Computed values

rhombohedral Sc3MoRu4 (R-3m) by r2SCAN -> elastic constant C11 302 GPa, elastic constant C12 120 GPa, elastic constant C13 132 GPa, elastic constant C33 291 GPa, elastic constant C44 103 GPa, elastic constant C14 22.0 GPa
orthorhombic ytterbium(II) chloride (Pbca) by r2SCAN -> E_f -2.62 eV per atom; vs lab value: formation enthalpy -2.76 eV/atom (298 K)
trigonal AgUNbO6 (P-31c) by r2SCAN -> VB1–VB2 splitting 0.02 eV
Ca5Al2Si2N8 (Pbcn) by r2SCAN -> conduction-band effective mass 1.30 m₀
orthorhombic CaMg2VF8 (Cmmm), temp. 600 K by r2SCAN+U -> κL ∥ a (within one 100 nm grain) 4.1 W/m-K, phonon thermal conductivity in the b direction inside one 100 nm grain 3.3 W/m-K, κL ∥ c (within one 100 nm grain) 5.0 W/m-K
Ni3Sn-type UPt3, (0001) face, film thickness 5.0 Å by LDA -> net spin moment 0.37 μB per atom
rhombohedral CsZn2BO3Cl2 (R32) by RS-DDH -> calculated band-gap energy 7.74 eV
tetragonal Tl2CdSnTe4 (I-42m) by HSE06 -> calculated band-gap energy 0.78 eV
tetragonal Na5Ho4Si4O16F (I-4) by r2SCAN -> rms thermal displacement of O atoms parallel to c at 298 K 0.089 Å, u_rms,⊥c(O, 298 K) 0.087 Å, rms thermal displacement of F atoms parallel to c at 298 K 0.113 Å, u_rms,⊥c(F, 298 K) 0.092 Å
ZrGeTe (P4/nmm) by r2SCAN + SOC (remark: The undoped crystal's own electrons and holes change the coefficient by 10 μV/K or more up to 10²¹ per cm³ at 300 K, up to 10²¹ at 600 K and up to 10²¹ at 900 K, and the second set's often at heavier doping and lower temperature too. Those values, of which some even have their sign reversed, hang on the overlap, and on giving electrons and holes the same relaxation time. r2SCAN can close a real gap. HSE06 gives these bands no gap) -> Sc (undoped, 300 K) -15 μV/K, Sc (undoped, 600 K) -25 μV/K, Sc (undoped, 900 K) -28 μV/K
BiTe2 (C2/m), sheet, 1 layer by r2SCAN+rVV10 -> energy of cleavage 0.37 J/m^2
ScInAl2N4 (P2/m) by PBEsol -> compression modulus 223 GPa
Co2(OH)3Br (C2/m) by r2SCAN+U -> net spin moment 0.33 μB per atom
ZrTaRu (I4mm), (100) surface, 11.1 Å film by OFR2 (remark: doubtful: it includes the strain energy of another functional's geometry) -> specific surface energy 2.73 J/m^2
Cu8Ge (I4/mmm) by optB88-vdW (remark: doubtful: it includes the strain energy of another functional's geometry) -> E_f 0.03 eV per atom
rhombohedral Au2GaSb (R3m) by r2SCAN -> interband part of Im ε(ω) at a photon energy of 3 eV 10, interband part of Im ε(ω) at a photon energy of 5 eV 4.0